DFT results

Compound  Space group  Theory  Magnetic moment per atom [μB per atom]
InSiTe3  R-3  HSE06+D3  0.00